formula; symmetry; system; method; remark; result
GaMo4Te4S4; F-43m; -; HSE06; -; sizes of the largest moments within atomic spheres (Mo) 0.21 μB
C5H4NBr3; C2/m; -; r2SCAN+rVV10; -; density 2.60 g/cm³
MgPSe3(0001)/InGaO3(0001); -; -; r2SCAN+rVV10 with HSE06 band edges; -; "valence offset (film less substrate) 1.07 eV; conduction offset (film less substrate) 0.779 eV"
SrMnCuAs2; I-4m2; -; r2SCAN; -; "electrons per atom (filled shells, As 4p) 4.4; band centre from the Fermi level (filled shells, As 4p) -3.17 eV"
BiTaO4; Pnc2; holes; HSE06 + SOC; -; "Seebeck coefficient at 900 K (doping 1e+18 per cm³) 819 μV/K; Seebeck coefficient at 900 K (doping 1e+19 per cm³) 620 μV/K; Seebeck coefficient at 900 K (doping 1e+20 per cm³) 422 μV/K; Seebeck coefficient at 900 K (doping 1e+21 per cm³) 227 μV/K"
InGe2Te4; R-3m; -; r2SCAN; -; "spin polarisation of the current, negative for the minority spin 0.00 %; lowest plasma frequency of any direction 3.19 eV; highest plasma frequency of any direction 3.70 eV; resistivity times mean free path 26.0 10⁻¹⁶ Ω m²; resistivity times mean free path, along the best axis 24.1 10⁻¹⁶ Ω m²; resistivity times mean free path, along the worst axis 30.6 10⁻¹⁶ Ω m²"
HfAuZn11; C2/m; -; r2SCAN; -; theoretical band gap with spin-orbit coupling 0.00 eV
C15 CePt2; -; -; r2SCAN; -; magnetic moment 0.3 μB/atom
CsCl-type iron monosilicide; -; (110)-oriented surface, 5.8 Å film; HISS; -; work function 4.7 eV
TiNbSn2As2; P4mm; +3% biaxial strain in the (001) plane; BEEF-vdW; -; volume 21 Å³/atom
ordered In0.25Al0.75Sb0.625As0.375; P3m1; -1% biaxial strain in the (0001) plane; HSE06; -; "theoretical smallest direct gap 0.387 eV; median energy of the optical transitions 4.356 eV"
CaNi2Ge2; I4/mmm; (101)-oriented surface, Ca termination above Ni and, on the other side, Ni termination above Ge; r2SCAN; -; "mean surface energy 1.33 J/m²; mean tensile surface stress averaged over directions 0.5 N/m"
Nb₂Pd₃Se₈; Pbam; palladium-site cerium, site 4g at 0.14 0.28 0; r2SCAN with HSE06 band edges; further charges may be stable; "unpaired electrons (charge +2) 0.00; unpaired electrons (charge +1) 1; unpaired electrons (charge 0) 2"
lithium orthovanadate; Pmn21; -; r2SCAN; -; highest polar longitudinal frequency 940 cm-1
CuIn3Sb2Te2; P-4m2; -3% uniaxial strain along [100], other dimensions held; PET-OMAD-S (machine-learned potential); -; lowest optical phonon at the zone centre (negative if imaginary) 32.51 cm⁻¹
Eu4B4O11F2; C2/c; -; HSE06; -; theoretical band gap 2.8 eV
TiV2MoN4; P3m1; neutral Vac_V (site 2 of 2), 32-atom cell; r2SCAN; -; "mean outward shift of the defect site's first shell of neighbours 0.067 Å; largest shift of a host atom 0.172 Å"
Sr2AuGe3; P6/mmm; -; r2SCAN; -; magnetic moment 0.0 μB/atom
C2H12F6N2O6P2U2; P-1; (011)-oriented surface, HF termination above H and O, from the bulk band edges; r2SCAN+rVV10; -; surface electron affinity 3.6 eV
MgZnTe2; I-42d; -; r2SCAN; -; volume 31 Å³/atom
amorphous Si90Ca10 oxide; -; -; r2SCAN+rVV10; "a learned potential made the glass; the cells have voids"; "mean Born charge (Ca) 2.29 e; mean Born charge (O) -1.63 e; mean Born charge (Si) 3.18 e"
PrCuSn; P63/mmc; electrons; r2SCAN + SOC; The undoped crystal's own electrons and holes change the coefficient by 10 μV/K or more up to 10²¹ per cm³ at 300 K, up to 10²¹ at 600 K and up to 10²¹ at 900 K, and the second set's often at heavier doping and lower temperature too. Those values hang on the overlap, and on giving electrons and holes the same relaxation time. r2SCAN can close a real gap. In the DFT code and without spin-orbit coupling, HSE06 gives these bands no gap; "highest power factor over relaxation time (300 K) 0.96 ×10¹⁰ W/(m K² s); highest power factor over relaxation time (600 K) 5.2 ×10¹⁰ W/(m K² s); highest power factor over relaxation time (900 K) 11 ×10¹⁰ W/(m K² s)"
InAs–Hg0.4375Zn0.125Mg0.4375Se heterointerface, coherently strained to (110)-oriented InAs; -; -; HSE06 + SOC; -; "hole barrier from the first layer into the second 0.705 eV; theoretical first layer's gap 0.300 eV; theoretical second layer's gap 1.335 eV"
Hf2SbTe2; P21/m; -; r2SCAN+rVV10; -; "plasma frequency 2.78 eV; rms Fermi velocity 4.11 ×10⁵ m/s; resistivity times mean free path 27.7 ×10⁻¹⁶ Ω m²; lowest plasma frequency 1.69 eV; highest plasma frequency 3.84 eV; resistivity times mean free path along best axis 15.1 ×10⁻¹⁶ Ω m²"
C11H9BrN2O2; P-1; -; r2SCAN+rVV10; -; distance to the next valence band 0.00 eV
CaSnB12; Fm-3m; -; r2SCAN; -; "field gradient Vzz (Ca) 0.00 ×10²¹ V/m²; field gradient Vzz (Sn) 0.00 ×10²¹ V/m²; field gradient Vzz (B) -1.29 ×10²¹ V/m²; field gradient's asymmetry (B) 0.03; quadrupole coupling size (B) 1.26 MHz; highest NQR line (B) 0.632 MHz"
TbMn2Si2; I4/mmm; -; r2SCAN; -; "rms displacement at 298 K (Tb, c) 0.076 Å; rms displacement at 298 K (Tb, perpendicular to c) 0.068 Å; rms displacement at 298 K (Mn, c) 0.069 Å; rms displacement at 298 K (Mn, perpendicular to c) 0.074 Å; rms displacement at 298 K (Si, c) 0.072 Å; rms displacement at 298 K (Si, perpendicular to c) 0.075 Å"
HgBeTe2; I-42d; -; HSE06 with spin-orbit coupling; -; "density-of-states mass of the n side's electrons 0.39 mₑ; theoretical excess of its least direct gap over that gap 0.00 eV"
hexagonal MoS2(0001)/ScVO4(101); -; -; r2SCAN+rVV10; -; "work of separation 0.39 J/m²; shortest distance across 2.95 Å; interface dipole -0.09 eV"
TlRu(PO4)2; R-3; -; r2SCAN; -; "electrons per atom (filled shells, Tl 6s) 2.0; band centre from the valence band top (filled shells, Tl 6s) -2.10 eV; electrons per atom (filled shells, Tl 6p) 0.4; band centre from the valence band top (filled shells, Tl 6p) -2.88 eV; electrons per atom (filled shells, Ru 4d) 5.6; band centre from the valence band top (filled shells, Ru 4d) -4.54 eV"
Mg6AgIn; P-6m2; -; r2SCAN; -; "shear modulus 25.5 GPa; Young's modulus 65.1 GPa; Poisson ratio 0.28; density 3.65 g/cm³; hydrostatic bulk modulus 48.5 GPa; universal anisotropy index 0.05"
Ruddlesden-Popper barium orthostannate; I4/mmm; Sb_Sn; r2SCAN with HSE06 band edges; -; "unpaired electrons (charge +1) 0.00; unpaired electrons (charge 0) 1; unpaired electrons (charge -1) 0.00"